DFT results

- AgSbTeO6 [P-31c, no. 163]: DFT (r2SCAN) volume of the conventional unit cell (Z = 2) 248.2 Å³
- KLi6SbO6 [R-3m]: DFT (r2SCAN) volume of the conventional unit cell (hexagonal axes) 418.7 Å³, number of formula units Z 3
- Li3Ge [Fm-3m, no. 225]: DFT (PBEsol) volume of the conventional unit cell (16 atoms) 233.7 Å³
- Ag2AuZnGa [P21/m, no. 11]: DFT (r2SCAN) volume of the conventional unit cell 164.1 Å³, number of atoms in the cell 10
- bismuth oxyselenide [I4/mmm, no. 139]: DFT (r2SCAN) volume of the conventional unit cell (10 atoms) 186.1 Å³
- Rb2Os2Mo6O27 [P-1]: r2SCAN+U volume of the conventional unit cell 671.2 Å³, number of atoms in the cell 37
- Sc2MoO6 [P-31m, no. 162]: r2SCAN+rVV10 volume of the conventional unit cell (Z = 1) 100.6 Å³
- ordered PtS0.5Se1.5 [Cm, no. 8]: rVV10 volume of the conventional unit cell (12 atoms) 254.0 Å³
- Sr4MgV3O13 [P21/m, no. 11]: r2SCAN+U volume of the conventional unit cell 618.2 Å³, number of atoms in the cell 42
- RuSn [P213, no. 198]: DFT (r2SCAN) volume of the conventional unit cell (Z = 4) 137.1 Å³
- RbKCuP [Pnma, no. 62]: r2SCAN+rVV10 volume of the conventional unit cell 448.6 Å³, number of formula units Z 4
- EuMgPBr [P63mc, no. 186]: r2SCAN+rVV10 volume of the conventional unit cell 216.7 Å³, number of formula units Z 2
- chalcopyrite CuGaS2 [I-42d]: rev-vdW-DF2 volume of the conventional unit cell (Z = 4) 305.5 Å³, volume per atom 19.09 Å³
- AuAlS2 [Pccm, no. 49]: r2SCAN+rVV10+SOC volume of the conventional unit cell (Z = 2) 176.1 Å³
- Al4SnSe8 [R3m, no. 160]: DFT (r2SCAN) volume of the conventional unit cell (hexagonal axes, Z = 3) 896.3 Å³
- α-selenium dioxide: hybrid DFT (HSE06) volume of the conventional unit cell 375.1 Å³, number of formula units Z 8
- Al4P3Sb [Cm, no. 8]: CHGNet 0.3.0 (machine-learned potential) volume of the conventional unit cell 359.5 Å³, number of formula units Z 2, volume per atom 22.47 Å³
- ordered InP0.75As0.25 [I-42m, no. 121]: PET-OMAD-S (machine-learned potential) volume of the conventional unit cell (16 atoms) 417.3 Å³
- aluminum selenide [Cc, no. 9]: r2SCAN+rVV10 volume of the conventional unit cell (Z = 4) 496.0 Å³
- Ti2BeN [Cmcm]: DFT (PBEsol) volume of the conventional unit cell (Z = 4) 180.6 Å³
- TbCrTeO6 [P-31c, no. 163]: r2SCAN+U volume of the conventional unit cell (Z = 2) 222.5 Å³
- SbGaSe2Te [C2/m, no. 12]: PBE+D3(BJ) volume of the conventional unit cell (20 atoms) 507.7 Å³
- MoFeNi2 [P4/mmm, no. 123]: DFT (PBE) volume of the conventional unit cell 49.26 Å³, number of formula units Z 1
- Sb3Ga3P2As4 [Cm, no. 8]: MACE-MPA-0 (machine-learned potential) volume of the conventional unit cell (Z = 2) 594.9 Å³